{"formula": "B1 Fe5 Si2", "sg": "I4/mcm", "case": "j: 0.95, double counting: fixed, bands: r2scan, kelvin: 600", "xc": "r2SCAN+DMFT at 600 K with J = 0.95 eV and a fixed double counting, paramagnetic", "charge gap of the paramagnetic DMFT solution [eV]": 0.0, "largest long-lived local moment of the paramagnet along a single axis from dynamical mean-field theory [μB]": 1.08, "max. local √⟨m_z²⟩ (DMFT) [μB]": 1.99}
{"formula": "Fe1 Ge3 Pd2", "sg": "Pnma", "case": "double counting: fixed, bands: r2scan, kelvin: 600", "xc": "r2SCAN+DMFT at 600 K with a fixed double counting, paramagnetic", "charge gap of the paramagnetic DMFT solution [eV]": 0.0, "DMFT mass enhancement": 1.33, "linear specific-heat coefficient γ (DMFT, per f.u.) [mJ/(mol K²)]": 8.1, "largest long-lived local moment of the paramagnet along a single axis from dynamical mean-field theory [μB]": 0.35, "max. local √⟨m_z²⟩ (DMFT) [μB]": 1.72}
{"formula": "CoNiIr2", "sg": "I-4m2", "case": "double counting: fixed, bands: pbesol, kelvin: 600", "xc": "PBEsol+DMFT at 600 K with a fixed double counting, paramagnetic", "charge gap of the paramagnetic DMFT solution [eV]": 0.0, "DMFT mass enhancement": 1.42, "linear specific-heat coefficient γ (DMFT, per f.u.) [mJ/(mol K²)]": 15.0, "largest long-lived local moment of the paramagnet along a single axis from dynamical mean-field theory [μB]": 0.43, "max. local √⟨m_z²⟩ (DMFT) [μB]": 1.55}
{"formula": "Cu3 Ni2 Pd4", "sg": "I4/mmm", "case": "double counting: fixed, bands: r2scan, kelvin: 600", "xc": "r2SCAN+DMFT at 600 K with a fixed double counting, paramagnetic", "charge gap of the paramagnetic DMFT solution [eV]": 0.0}
{"formula": "Fe3 N2 S1", "sg": "Imm2", "case": "double counting: fixed, bands: pbesol, kelvin: 600", "xc": "PBEsol+DMFT at 600 K with a fixed double counting, paramagnetic", "charge gap of the paramagnetic DMFT solution [eV]": 0.0, "DMFT mass enhancement": 3.20, "linear specific-heat coefficient γ (DMFT, per f.u.) [mJ/(mol K²)]": 56.2, "largest long-lived local moment of the paramagnet along a single axis from dynamical mean-field theory [μB]": 1.72, "max. local √⟨m_z²⟩ (DMFT) [μB]": 2.46}
{"formula": "Ca3 Co2 La1 N4 Ni2", "sg": "P-4", "case": "double counting: fixed, bands: r2scan, kelvin: 600", "xc": "r2SCAN+DMFT at 600 K with a fixed double counting, paramagnetic", "charge gap of the paramagnetic DMFT solution [eV]": 0.0, "largest long-lived local moment of the paramagnet along a single axis from dynamical mean-field theory [μB]": 1.06, "max. local √⟨m_z²⟩ (DMFT) [μB]": 1.65}
{"formula": "manganese mononitride", "sg": "F-43m", "case": "double counting: following, bands: pbesol, kelvin: 600", "xc": "PBEsol+DMFT at 600 K, paramagnetic", "charge gap of the paramagnetic DMFT solution [eV]": 0.0, "largest long-lived local moment of the paramagnet along a single axis from dynamical mean-field theory [μB]": 3.10, "max. local √⟨m_z²⟩ (DMFT) [μB]": 3.45}
{"formula": "Ni4 Pt3", "sg": "R-3m", "case": "double counting: fixed, bands: pbesol, kelvin: 600", "xc": "PBEsol+DMFT at 600 K with a fixed double counting, paramagnetic", "charge gap of the paramagnetic DMFT solution [eV]": 0.0, "DMFT mass enhancement": 2.10, "linear specific-heat coefficient γ (DMFT, per f.u.) [mJ/(mol K²)]": 77.5, "largest long-lived local moment of the paramagnet along a single axis from dynamical mean-field theory [μB]": 0.46, "max. local √⟨m_z²⟩ (DMFT) [μB]": 1.06}
{"formula": "Mn1 Ni7", "sg": "Fm-3m", "xc": "PBEsol+DMFT at 600 K with a fixed double counting, paramagnetic", "charge gap of the paramagnetic DMFT solution [eV]": 0.0, "max. local √⟨m_z²⟩ (DMFT) [μB]": 3.72, "largest long-lived local moment of the paramagnet along a single axis from dynamical mean-field theory [μB]": 3.57}
{"formula": "Co3 Mo1 N4", "sg": "R3m", "xc": "r2SCAN+DMFT at 600 K with a fixed double counting, paramagnetic", "charge gap of the paramagnetic DMFT solution [eV]": 0.0, "max. local √⟨m_z²⟩ (DMFT) [μB]": 1.66, "largest long-lived local moment of the paramagnet along a single axis from dynamical mean-field theory [μB]": 0.63}
{"formula": "ZrAl3-type MnPd3", "xc": "r2SCAN+DMFT at 600 K with a fixed double counting, paramagnetic", "charge gap of the paramagnetic DMFT solution [eV]": 0.0, "max. local √⟨m_z²⟩ (DMFT) [μB]": 4.22, "largest long-lived local moment of the paramagnet along a single axis from dynamical mean-field theory [μB]": 4.10}
{"formula": "Ge1 Ni9", "sg": "P4/mmm", "case": "double counting: fixed, bands: pbesol, kelvin: 600", "xc": "PBEsol+DMFT at 600 K with a fixed double counting, paramagnetic", "charge gap of the paramagnetic DMFT solution [eV]": 0.0, "DMFT mass enhancement": 1.92, "linear specific-heat coefficient γ (DMFT, per f.u.) [mJ/(mol K²)]": 116.6, "largest long-lived local moment of the paramagnet along a single axis from dynamical mean-field theory [μB]": 0.32, "max. local √⟨m_z²⟩ (DMFT) [μB]": 1.05}
{"formula": "Hf1 Mn4 Ti1", "sg": "R3m", "case": "double counting: fixed, bands: r2scan, kelvin: 600", "xc": "r2SCAN+DMFT at 600 K with a fixed double counting, paramagnetic", "charge gap of the paramagnetic DMFT solution [eV]": 0.0, "largest long-lived local moment of the paramagnet along a single axis from dynamical mean-field theory [μB]": 0.90, "max. local √⟨m_z²⟩ (DMFT) [μB]": 2.23}
{"formula": "Cr1 N1 V1", "sg": "P4/nmm", "case": "double counting: following, bands: pbesol, kelvin: 600", "xc": "PBEsol+DMFT at 600 K, paramagnetic", "charge gap of the paramagnetic DMFT solution [eV]": 0.0, "DMFT mass enhancement": 1.32, "linear specific-heat coefficient γ (DMFT, per f.u.) [mJ/(mol K²)]": 4.4, "largest long-lived local moment of the paramagnet along a single axis from dynamical mean-field theory [μB]": 0.16, "max. local √⟨m_z²⟩ (DMFT) [μB]": 1.94}
{"formula": "Mn6 Sn6 Zr1", "sg": "P6/mmm", "xc": "r2SCAN+DMFT at 600 K with a fixed double counting, paramagnetic", "charge gap of the paramagnetic DMFT solution [eV]": 0.0, "max. local √⟨m_z²⟩ (DMFT) [μB]": 3.22, "largest long-lived local moment of the paramagnet along a single axis from dynamical mean-field theory [μB]": 2.87}
{"formula": "GaTi4N3", "sg": "P63/mmc", "xc": "PBEsol+DMFT at 600 K with a fixed double counting, paramagnetic", "charge gap of the paramagnetic DMFT solution [eV]": 0.0, "DMFT mass enhancement": 1.18, "linear specific-heat coefficient γ (DMFT, per f.u.) [mJ/(mol K²)]": 3.6, "max. local √⟨m_z²⟩ (DMFT) [μB]": 1.55, "largest long-lived local moment of the paramagnet along a single axis from dynamical mean-field theory [μB]": 0.06}
{"formula": "Co1 Nd1 Zn4", "sg": "P-6m2", "xc": "r2SCAN+DMFT at 600 K with a fixed double counting, paramagnetic", "remark": "4f levels left out; 4f moments left out", "charge gap of the paramagnetic DMFT solution [eV]": 0.0, "DMFT mass enhancement": 1.30, "linear specific-heat coefficient γ (DMFT, per f.u.) [mJ/(mol K²)]": 12.4, "max. local √⟨m_z²⟩ (DMFT) [μB]": 1.38, "largest long-lived local moment of the paramagnet along a single axis from dynamical mean-field theory [μB]": 0.34}
{"formula": "NiPd3", "sg": "Pm-3m", "xc": "PBEsol+DMFT at 600 K with a fixed double counting, paramagnetic", "charge gap of the paramagnetic DMFT solution [eV]": 0.0, "max. local √⟨m_z²⟩ (DMFT) [μB]": 1.07, "largest long-lived local moment of the paramagnet along a single axis from dynamical mean-field theory [μB]": 0.73}
{"formula": "Co2 Mg1 Sc3", "sg": "P4/mmm", "case": "double counting: fixed, kelvin: 600", "xc": "r2SCAN+DMFT at 600 K with a fixed double counting, paramagnetic", "charge gap of the paramagnetic DMFT solution [eV]": 0.0}
{"formula": "Fe3 Pt3 Ti2", "sg": "Pmmm", "case": "double counting: fixed, bands: r2scan, kelvin: 600", "xc": "r2SCAN+DMFT at 600 K with a fixed double counting, paramagnetic", "charge gap of the paramagnetic DMFT solution [eV]": 0.0, "DMFT local moment m_loc on long timescales [μB]": 1.28, "instantaneous local moment from dynamical mean-field theory [μB]": 2.113}
{"formula": "Co3 In2 Rh1 Ti2", "sg": "P4/nmm", "case": "double counting: fixed, bands: r2scan, kelvin: 600", "xc": "r2SCAN+DMFT at 600 K with a fixed double counting, paramagnetic", "charge gap of the paramagnetic DMFT solution [eV]": 0.0, "largest long-lived local moment of the paramagnet along a single axis from dynamical mean-field theory [μB]": 0.45, "max. local √⟨m_z²⟩ (DMFT) [μB]": 1.56}
{"formula": "calcium nickel nitride", "sg": "P42/mmc", "case": "u: 5.6, double counting: fixed, bands: pbesol, kelvin: 600", "xc": "PBEsol+DMFT at 600 K with U = 5.6 eV and a fixed double counting, paramagnetic", "charge gap of the paramagnetic DMFT solution [eV]": 0.0, "DMFT mass enhancement": 1.32, "linear specific-heat coefficient γ (DMFT, per f.u.) [mJ/(mol K²)]": 4.5, "largest long-lived local moment of the paramagnet along a single axis from dynamical mean-field theory [μB]": 0.16, "max. local √⟨m_z²⟩ (DMFT) [μB]": 1.07}
{"formula": "Co1 Ni3", "sg": "P63/mmc", "xc": "PBEsol+DMFT at 600 K with a fixed double counting, paramagnetic", "charge gap of the paramagnetic DMFT solution [eV]": 0.0, "DMFT mass enhancement": 2.37, "linear specific-heat coefficient γ (DMFT, per f.u.) [mJ/(mol K²)]": 88.2, "max. local √⟨m_z²⟩ (DMFT) [μB]": 1.74, "largest long-lived local moment of the paramagnet along a single axis from dynamical mean-field theory [μB]": 1.24}
{"formula": "Ga5 Nb1 Ru6", "sg": "Cmmm", "xc": "PBEsol+DMFT at 600 K with a fixed double counting, paramagnetic", "charge gap of the paramagnetic DMFT solution [eV]": 0.0, "DMFT mass enhancement": 1.20, "linear specific-heat coefficient γ (DMFT, per f.u.) [mJ/(mol K²)]": 22.7, "max. local √⟨m_z²⟩ (DMFT) [μB]": 1.64, "largest long-lived local moment of the paramagnet along a single axis from dynamical mean-field theory [μB]": 0.10}